{"compound": "Mo2NbV", "space_group": "Fm-3m, no. 225", "method": "r²SCAN", "conventional cell volume (16 atoms) [Å³]": 248.0}
{"compound": "Nb2TaVW2", "space_group": "Cmmm, no. 65", "method": "r²SCAN", "conventional cell volume (Z = 2) [Å³]": 197.3}
{"compound": "Ga3Nb5", "space_group": "I4/mcm, no. 140", "method": "B3LYP", "conventional cell volume (Z = 4) [Å³]": 552.3, "volume per atom [Å³]": 17.26}
{"compound": "Mg3Pt2In", "space_group": "P4/mmm", "method": "LDA", "conventional cell volume (Z = 1) [Å³]": 101.9}